First-principles data

Within DFT (LDA), Sc2SbTe (P4/mmm, tetragonal) is found to have a volume per atom of 23.7 Å³/atom. Within rev-vdW-DF2, a sheet of BiSbTe3 (P21/m) (2 layers) is found to have an energy of cleavage of 0.31 J/m2. Pb3SnTe4 (R-3m) was studied in DFT (r2SCAN), where its volume per atom equals 34.2 Å³/atom. Substitutional tungsten on the hafnium site (W(Hf)) in HfSiO glass (atomic ratio Hf:Si:O = 16.7:16.7:66.7) was studied in hybrid DFT (HSE06) (remark: this method missed its lab check; a learned potential made the glass), where its 1σ site-to-site variation in the vertical trap level above E_V, charge state change +2 to +1 equals 0.19 eV, its 1σ site-to-site variation in the vertical trap level above E_V, charge state change +1 to +2 equals 0.28 eV, its 1σ site-to-site variation in the vertical trap level above E_V, charge state change +1 to 0 equals 0.28 eV, its 1σ site-to-site variation in the vertical trap level above E_V, charge state change 0 to +1 equals 0.22 eV and its 1σ site-to-site variation in the vertical trap level above E_V, charge state change -1 to 0 equals 0.29 eV. Within r2SCAN+rVV10, Co3Sn3As4 (Fm-3m, cubic) is found to have an E_f of 0.11 eV atom⁻¹. Mg2Cd5STe6 (Cm, monoclinic) (uniaxial [010] strain of +1%) was studied in DFT (r2SCAN), where its lattice constant a equals 32.52 Å, its unit cell dimension b equals 4.599 Å, its c lattice constant equals 6.344 Å, its mass density equals 5.025 g cm⁻³, its avg. NN distance r_NN equals 2.727 Å and its shortest Cd nearest-neighbour distance equals 2.579 Å. Within r2SCAN+rVV10, C10H10N2S6 (P-1, triclinic) is found to have a m_e* of 1.90 m_e. A neutral palladium interstitial (Pd(i)) in Zr2Pt3PdSi4 (P-4m2, tetragonal) (40-atom simulation cell) was studied in DFT (PBEsol), where its mean density of states in a window of roughly ±0.4 eV centred on E_F equals 0.426 states/eV per atom.